DFT results

| Compound | Symmetry | Theory | Remark | Total magnetic moment [μB/formula unit] |
|---|---|---|---|---|
| La2Sn2O7 | Fd-3m | r2SCAN | - | 0.00 |
| CsZnSb | I4/mmm | r2SCAN+rVV10 | - | 0.00 |
| PbDyBi3Si3O13 | P63 | r2SCAN | 4f moments left out | 0.00 |
| 2H-VTe2 | P63/mmc | rVV10 | other calculations of this phase find no net moment | 0.94 |